DFT results

Gd5Ru2 (C2/c)
functional: r2SCAN
plasma frequency: 1.95 eV
rms Fermi velocity: 2.26 ×10⁵ m/s
resistivity times mean free path: 31.8 ×10⁻¹⁶ Ω m²
lowest plasma frequency: 1.68 eV
highest plasma frequency: 2.07 eV
resistivity times mean free path along best axis: 28.7 ×10⁻¹⁶ Ω m²

monoclinic Pd₈SnGe₂ (C2/m)
functional: r2SCAN
plasma frequency: 4.76 eV
rms Fermi velocity: 5.96 ×10⁵ m/s
resistivity times mean free path: 13.8 ×10⁻¹⁶ Ω m²
lowest plasma frequency: 3.81 eV
highest plasma frequency: 5.24 eV
resistivity times mean free path along best axis: 11.8 ×10⁻¹⁶ Ω m²

orthorhombic PtAuSn₂ (Pmmn)
functional: r2SCAN
plasma frequency: 5.30 eV
rms Fermi velocity: 8.06 ×10⁵ m/s
resistivity times mean free path: 14.7 ×10⁻¹⁶ Ω m²
lowest plasma frequency: 4.22 eV
highest plasma frequency: 6.05 eV
resistivity times mean free path along best axis: 11.6 ×10⁻¹⁶ Ω m²

TlSr4Al2O9 (I4/mmm)
functional: r2SCAN
plasma frequency: 1.78 eV
rms Fermi velocity: 2.58 ×10⁵ m/s
resistivity times mean free path: 44.2 ×10⁻¹⁶ Ω m²
lowest plasma frequency: 0.07 eV
highest plasma frequency: 2.18 eV
resistivity times mean free path along best axis: 29.5 ×10⁻¹⁶ Ω m²